Calculated properties

Measurements on TiSi (Pnma) find a formation enthalpy of -39.2 kcal/mol, or -0.85 eV/atom (orthorhombic). We ran PBE on FeB-type TiSi (Pnma) (remark: doubtful: it includes the strain energy of another functional's geometry) and found that its ΔH_f is -0.76 eV/atom.
When Sr₂CuAsS (P6₃/mmc) is calculated with HSE06, the ΔH_f is -1.49 eV/atom.
When BeMnVO₇ (P2₁) is calculated with PBE, the ΔH_f is -1.86 eV/atom.
We ran r²SCAN on Zr₂TcOs (P4/mmm) and found that its ΔH_f is -0.53 eV/atom.
In experiments on CaB6 (Pm-3m), the formation enthalpy is -28.6 kcal/mol, or -0.177 eV/atom (298 K). When CaB6 (Pm-3m) is calculated with r2SCAN+rVV10 (remark: doubtful: it includes the strain energy of another functional's geometry), the ΔH_f is -0.47 eV/atom.
Experimentally, CuInTe2 (I-42d) has a formation enthalpy of -107.1 kJ/mol, or -0.2775 eV/atom. When CuInTe2 (I-42d) is calculated with r²SCAN, the ΔH_f is -0.37 eV/atom.
We ran r²SCAN on Au₂PbP₂ (Cmcm) and found that its ΔH_f is -0.18 eV/atom.
When In₂AsSeI (P3m1) is calculated with r2SCAN+rVV10, the ΔH_f is -0.51 eV/atom.
We ran r²SCAN on Mo6SiP8 (P31m) and found that its ΔH_f is -0.57 eV/atom.
When Li₂Mg₃S₄ (R3̄m) is calculated with r²SCAN, the ΔH_f is -1.60 eV/atom.
We ran r²SCAN on Fe8Zn2C (Cmmm) and found that its ΔH_f is 0.07 eV/atom.
We ran r²SCAN on Ba2MnV2O7 (P-421m) and found that its ΔH_f is -2.76 eV/atom.